Computed values

1. monoclinic C8Nb3TaTi4 in #12: r²SCAN density of states within about 0.4 eV of the Fermi level 0.297 states/eV per atom
2. Lu3Pd2Ga9 in Immm: r²SCAN mean Bader charge (Lu) 1.58 e, mean Bader charge (Pd) -0.86 e, mean Bader charge (Ga) -0.34 e
3. Ir2TiSi in Cmcm: r²SCAN (remark: metallic, and in good metals electrons carry most of the heat) bulk over shear modulus 2.50, longitudinal sound speed 5.32 km/s, transverse sound speed 2.71 km/s, mean sound speed 3.04 km/s, Debye temperature 374 K, minimum lattice thermal conductivity 1.0 W/(m K)
4. tetragonal AlGaHgSe4 in #82: r²SCAN+rVV10 mean Bader basin volume (Hg) 25.7 Å³, mean Bader basin volume (Ga) 14.5 Å³, mean Bader basin volume (Al) 6.4 Å³, mean Bader basin volume (Se) 33.1 Å³
5. rhombohedral Cl3GaSn in #148: r²SCAN+rVV10 volume 28 Å³/atom
6. monoclinic GePtSe4 in #12, positive charge carriers (holes): HSE06 with spin–orbit coupling Seebeck coefficient at 300 K (doping 1e+18 per cm³) 444 μV/K, Seebeck coefficient at 300 K (doping 1e+19 per cm³) 250 μV/K, Seebeck coefficient at 300 K (doping 1e+20 per cm³) 88 μV/K, Seebeck coefficient at 300 K (doping 1e+21 per cm³) 27 μV/K
7. rhombohedral AgAl5H2O10Pd2 in #166: r²SCAN transmittance of daylight through a film 200 nm thick 14 %, reflectance at 555 nm 13 %, contrast of the reflectance between polarisations at 555 nm 6 points
8. tetragonal In2La9Mg in #123: r²SCAN plasma frequency 2.95 eV, rms Fermi velocity 3.28 ×10⁵ m/s, resistivity times mean free path 20.3 ×10⁻¹⁶ Ω m², lowest plasma frequency 2.75 eV, highest plasma frequency 3.05 eV, resistivity times mean free path along best axis 19.0 ×10⁻¹⁶ Ω m²